Calculated properties

Within r2SCAN, Sn3GaHf5 [#193] is found to have a density of states at the Fermi energy of 0.53 per eV per atom. SnTi3O8 [#71] was studied in PBEsol, where its theoretical band gap Eg equals 1.7 eV. TaZr8 [#139] was studied in r2SCAN, where its zz component of the Ta electric-field-gradient tensor in its principal axis system equals 0.55 ×10²¹ V/m², its EFG asymmetry (Ta) equals 0.00, its Ta NQCC (absolute value) equals 42.3 MHz and its highest-frequency Ta NQR line equals 9.06 MHz. Zn2CuPt3 [#123] was studied in r2SCAN, where its interband ε2 at 0.5 eV equals 28, its interband ε2 at 0.75 eV equals 21, its interband ε2 at 1 eV equals 17, its interband ε2 at 1.25 eV equals 14, its interband ε2 at 1.5 eV equals 14 and its interband ε2 at 2 eV equals 16. Pd3V [#194] was studied in r2SCAN, where its Pd–Pd nearest-neighbor distance equals 2.70 Å and its nearest-neighbour bond length d(V–Pd) equals 2.73 Å. Within r2SCAN, Zn5Au7La [#44] is found to have a reflectance at 450 nm of 63 %, a reflectance at 550 nm of 71 %, a reflectance at 633 nm of 72 % and a reflectance at 650 nm of 72 %. Within r2SCAN with HSE06 band edges, the H_i defect in VYO4 [#63] is found to have a number of singly occupied orbitals in the +1 charge state of 0.00 and a number of singly occupied orbitals in the 0 charge state of 1. Sr3MgPt8 [R3m] was studied in r2SCAN, where its unscreened Drude plasma energy equals 3.99 eV, its minimum unscreened ħω_p over polarizations equals 3.92 eV, its lowest-energy plasmon equals 22.81 eV, its negative of the ratio of the real to the imaginary part of the permittivity at 633 nm equals 0.35, its αs (opaque sample) equals 39 % and its luminous transmittance of a 10 nm thick film equals 27 %. IrNb3 [#223] (under biaxial strain of +1.2% in the (111) plane) was studied in r2SCAN, where its unit cell dimension a equals 5.168 Å, its mass per unit volume equals 11.34 g/cm^3, its ⟨dNN⟩ equals 2.655 Å, its shortest Nb–X distance (X in the first shell) equals 2.584 Å, its maximum distance from Nb to its first-shell neighbors equals 3.182 Å and its lattice strain perpendicular to the (111) planes equals -1.189 %. When unstrained IrNb3 (A15, Pm-3n) is measured, a = 5.139 Å. When unstrained IrNb3 (Pm-3n) is measured, the density is 11.52 g/cm³. Within r2SCAN, RhRuNbGe [#119] is found to have a CIELAB lightness L* of 79, a CIE 1976 a* coordinate of 1, a CIELAB b* of -3 and a C*ab of 3. Sc5RuGa2 [Pbam] was studied in r2SCAN, where its per-atom electron population of the occupied Ga(4p) states equals 2.7 and its EF-referenced center of mass of the occupied Ga 4p partial DOS equals -1.99 eV. The Mg_Na defect in Zn2NaRbP2 [#164] (at the allowed chemical potentials that minimize its formation energy) was studied in r2SCAN with HSE06 band edges (remark: further charges may be stable), where its defect formation energy E^f for a mid-gap Fermi level equals 0.74 eV. Within r2SCAN+SOC, the neutral V_La defect (15-fold site) in AlLa2Si [#26] (32-atom host supercell, chemical potentials taken from the elemental phases) (remark: doubtful: it includes the strain energy of another functional's geometry) is found to have an E_f of 3.0 eV. Within HSE06+BSE, HfZrSr2O6 [#225] (lattice parameters set to Sr2ZrTiO6 values) is found to have an index of refraction at 589 nm (excitons included) of 2.083. OsY2Li [#225] was studied in r2SCAN, where its N(EF) with SOC equals 0.68 per eV per atom and its spin-orbit-corrected cohesive energy E_coh equals 4.57 eV atom⁻¹. CuAgSe [#8] was studied in r2SCAN shifted to the HSE06 gap, where its zero-frequency electronic refractive index equals 3.19, its ion-clamped dielectric constant equals 10.2, its optical constant n at 589 nm equals 4.05, its birefringence in the long-wavelength limit equals 0.225, its birefringence at a wavelength of 589 nm equals 0.756 and its direct absorption onset at α = 1 μm⁻¹ equals 1.05 eV.